Calculated properties

When triclinic Tm4(Te4O10)(SO4)4 (P-1) is calculated with r2SCAN, the modulus of elasticity in shear is 26.3 GPa, the elastic modulus is 60.4 GPa, the Poisson's ratio ν is 0.15, the D_calc is 5.16 g/cm³, the modulus of hydrostatic compression is 25.1 GPa and the universal anisotropy index A^U is 1.7.

When tetragonal MnPt4Zn3 (P4/mmm) is calculated with r2SCAN, the modulus of elasticity in shear is 73 GPa and the elastic modulus is 195 GPa.

We ran r2SCAN on orthorhombic LaMgAuGa2 (Imm2) and found that its modulus of elasticity in shear is 40.5 GPa, its elastic modulus is 104 GPa, its Poisson's ratio ν is 0.28, its D_calc is 7.72 g/cm³, its modulus of hydrostatic compression is 77.9 GPa and its universal anisotropy index A^U is 0.27.

We ran r2SCAN on triclinic Mg5W2N7 (P-1) and found that its modulus of elasticity in shear is 142 GPa and its elastic modulus is 335 GPa.